Simulation summary

Compound	Symmetry	Case	Functional	Remark	Result
Cs2LiScCl6	R-3m, No. 166	lithium antisite on the scandium site (Li_Sc), site 3a at 0 0 0, in the growth that favours it most	r2SCAN+rVV10 with HSE06 band edges	further charges may be stable	formation energy with Fermi level in mid gap 0.60 eV
NdCoB5O10	P21/c, No. 14	-	r2SCAN+U	-	field gradient Vzz (Co) 7.52 ×10²¹ V/m²; field gradient's asymmetry (Co) 0.85; quadrupole coupling size (Co) 76.3 MHz; highest NQR line (Co) 15.1 MHz
Li3S2	R-3, No. 148	-	r2SCAN meta-GGA	-	formation energy -1.2 eV per atom
Ag2AlBS4	I-4, No. 82	aluminum vacancy defect (Vac_Al), in the growth that favours it most	r2SCAN with HSE06 band edges	-	formation energy with Fermi level in mid gap 1.04 eV
(001)-oriented AlRuO4 surface	P21/c, No. 14	2 O termination above AlRu	r2SCAN meta-GGA	-	filled surface states above valence top 0.17 eV; tensile surface stress averaged over directions 1.6 N/m
Ga3VO7	R3m, No. 160	-	r2SCAN meta-GGA	-	energy above hull 22 meV/atom; cohesive energy 5.21 eV/atom; density 4.73 g/cm³
CaIn3	Pm-3m, No. 221	-	DFT (PBEsol)	-	lowest optical phonon at the zone centre (negative if imaginary) 77.46 cm⁻¹
KReH2Br8	P-1, No. 2	-	r2SCAN+rVV10	-	site moments (Re) 1.38 μB